First-principles data

Crystal & Space group & Method & Remark & Net magnetic moment [μB/atom] \\
\hline
NaLi$_{4}$CuN$_{2}$ & P6/mmm, #191 & r²SCAN & - & 0.0 \\
Ag$_{3}$PbSI$_{3}$ & R3m, #160 & r²SCAN & - & 0.0 \\
ScHfC2 & R-3m & r²SCAN & - & 0.0 \\
Cd$_{3}$Se$_{2}$Br$_{2}$ & Pmc2$_{1}$, #26 & r2SCAN+D4 & - & 0.0 \\
FeRhPtGa & I$\bar{4}$m2, #119 & r²SCAN & - & 1.0 \\
Li$_{2}$Ca$_{3}$PdPb$_{3}$ & P$\bar{6}$m2, #187 & r²SCAN & - & 0.0 \\
Pd4In3Ga & Im-3m & PBEsol & - & 0.0 \\
PaIO$_{6}$ & R$\bar{3}$, #148 & r²SCAN & - & 0.0 \\
Cs$_{2}$SrMgBi$_{2}$ & Ibam, #72 & r2SCAN+rVV10 & - & 0.0 \\
SrNbS2 & R-3m & r²SCAN & - & 0.8 \\
Cs$_{3}$AgP$_{4}$O$_{12}$ & P1, #1 & r²SCAN & - & 0.0 \\
Cs2CaYBr6 & R3m & r²SCAN & - & 0.0 \\
GdB$_{3}$O$_{6}$ & P2$_{1}$, #4 & r²SCAN & the magnetic order is undecided & 0.7 \\
Ba$_{3}$CdOs$_{2}$O$_{9}$ & P$\bar{3}$m1, #164 & r²SCAN & - & 0.0 \\
GdBrCl & P6$_{3}$mc, #186 & r2SCAN+rVV10 & - & 0.0 \\
CuMn$_{2}$O$_{5}$(OH) & Pmn2$_{1}$, #31 & r²SCAN & - & 0.0 \\
K2TiF6 & P-3m1 & PBE & - & 0.0 \\
Gd$_{3}$Ag$_{7}$In$_{2}$ & I4/mmm, #139 & r²SCAN & - & 0.6 \\
AgSnTe$_{2}$ & Pmmn, #59 & r²SCAN & - & 0.0 \\
KZrVF$_{7}$ & Pnna, #52 & r2SCAN+U & the magnetic order is undecided & 0.3 \\
Co3ZnC & Pm-3m & PBEsol & - & 0.2 \\
K2FeVF6 & Fm-3m & r²SCAN & the magnetic order is undecided & 0.0 \\
BaMg2BeSe4 & Ama2 & HSEsol & - & 0.0 \\
P2NH3F2 & Cc & r2SCAN+D3 & - & 0.0 \\